{"formula": "L10 NiFe", "sg": "P4/mmm", "xc": "PBE", "unit cell volume (2 atoms) [Å³]": 22.62}
{"formula": "TiVPd10", "sg": "C2/m", "xc": "PBEsol", "unit cell volume [Å³]": 344.4, "number of formula units Z": 2, "volume per atom [Å³]": 14.35}
{"formula": "TiNbSiGe", "sg": "Pmm2", "xc": "PBEsol", "unit cell volume (Z = 2) [Å³]": 123.8, "volume per atom [Å³]": 15.48}
{"formula": "ideal beta-cristobalite GeO2", "sg": "Fd-3m", "xc": "WC", "unit cell volume [Å³]": 501.3, "number of formula units Z": 8, "volume per atom [Å³]": 20.89}
{"formula": "AlBr2I", "sg": "P6_3/mmc", "xc": "PBEsol", "unit cell volume [Å³]": 244.7, "number of formula units Z": 2, "volume per atom [Å³]": 30.59}
{"formula": "Sc2S2BrI", "sg": "Pmm2", "xc": "PET-OMat-S+D3(BJ) (machine-learned potential)", "conventional cell volume (6 atoms) [Å³]": 159.2}
{"formula": "zinc-blende InSb", "sg": "F-43m", "xc": "PBE+D3", "unit cell volume [Å³]": 281.3, "number of formula units Z": 4}
{"formula": "BiCdO3", "sg": "R3", "xc": "r2SCAN+rVV10", "volume of the unit cell (hexagonal axes, Z = 6) [Å³]": 426.3, "volume per atom [Å³]": 14.21}
{"formula": "Li2SnMoO6", "sg": "R3", "xc": "PBEsol", "unit cell volume (hexagonal axes, 30 atoms) [Å³]": 315.8}
{"formula": "Rh3Cd2P", "sg": "P4_132", "xc": "r2SCAN", "unit-cell volume [Å³]": 371.0, "number of formula units Z": 4}
{"formula": "NbMo2W", "sg": "Ama2", "xc": "HSE06", "conventional cell volume (16 atoms) [Å³]": 260.6}
{"formula": "Rb2ZnFe2S4", "sg": "P42/nnm", "xc": "r2SCAN", "cell volume (Z = 2) [Å³]": 423.7, "volume per atom [Å³]": 23.54}
{"formula": "HfIr2Ga", "sg": "I4/mmm", "xc": "PET-OMat-S (machine-learned potential)", "volume of the conventional unit cell (Z = 2) [Å³]": 126.9}
{"formula": "HgZnSe2", "sg": "R3m", "xc": "MACE-MPA-0 (machine-learned potential)", "unit cell volume (hexagonal axes) [Å³]": 652.0, "number of formula units Z": 6}
{"formula": "Sr2MgAlN3", "sg": "P2_12_12_1", "xc": "r2SCAN", "cell volume [Å³]": 416.4, "number of atoms in the cell": 28, "volume per atom [Å³]": 14.87}
{"formula": "NaBeSb", "sg": "P4/nmm", "xc": "PBEsol", "cell volume V (Z = 2) [Å³]": 126.5}